{"formula": "half-Heusler ScPtSb", "xc": "r²SCAN", "volume of the unit cell [Å³]": 256.8, "number of formula units Z": 4, "volume per atom [Å³]": 21.40}
{"formula": "CdHg4SSe4", "sg": "I-4m2", "xc": "HSE", "conventional cell volume [Å³]": 573.1, "number of formula units Z": 2, "volume per atom [Å³]": 28.65}
{"formula": "Mg2Cd3Se2S3", "sg": "Cm", "xc": "PET-OMat-S (machine-learned potential)", "unit cell volume [Å³]": 526.3, "number of atoms in the cell": 20}
{"formula": "TaMoS4", "sg": "Pc", "xc": "rVV10", "conventional cell volume [Å³]": 229.7, "number of formula units Z": 2, "volume per atom [Å³]": 19.14}
{"formula": "half-Heusler NdNiBi", "xc": "r²SCAN", "cell volume V [Å³]": 286.8, "number of formula units Z": 4, "volume per atom [Å³]": 23.90}
{"formula": "Ta3In", "sg": "P4/mmm", "xc": "rMS-RPBEl", "cell volume V [Å³]": 74.52, "number of atoms in the cell": 4}
{"formula": "La2Cu2Br", "sg": "R-3m", "xc": "GGA-PBE", "unit cell volume (hexagonal axes, 15 atoms) [Å³]": 394.9, "volume per atom [Å³]": 26.33}
{"formula": "MgScInTe3", "sg": "Cmcm", "xc": "r2SCAN+rVV10", "unit-cell volume [Å³]": 721.4, "number of formula units Z": 4}